{"formula": "Bi3Te", "sg": "Pmm2", "xc": "r²SCAN+rVV10", "single-crystal elastic constant C44 [GPa]": 0.0, "single-crystal elastic constant C55 [GPa]": 31.4, "single-crystal elastic constant C66 [GPa]": 1.8}
{"formula": "Li2MnSnS4", "sg": "Pc", "xc": "r²SCAN", "single-crystal elastic constant C11 [GPa]": 69.6, "single-crystal elastic constant C12 [GPa]": 25.7, "single-crystal elastic constant C13 [GPa]": 24.4, "single-crystal elastic constant C22 [GPa]": 64.6, "single-crystal elastic constant C23 [GPa]": 30.7, "single-crystal elastic constant C33 [GPa]": 56.3}
{"formula": "MgCo6P4", "sg": "P-6m2", "xc": "r²SCAN", "single-crystal elastic constant C11 [GPa]": 371, "single-crystal elastic constant C12 [GPa]": 122, "single-crystal elastic constant C13 [GPa]": 151, "single-crystal elastic constant C33 [GPa]": 329, "single-crystal elastic constant C44 [GPa]": 85.3}
{"formula": "DyCuSn", "sg": "P63/mmc", "xc": "r²SCAN", "single-crystal elastic constant C11 [GPa]": 177, "single-crystal elastic constant C12 [GPa]": 69.3, "single-crystal elastic constant C13 [GPa]": 51.5, "single-crystal elastic constant C33 [GPa]": 91.2, "single-crystal elastic constant C44 [GPa]": 57.5}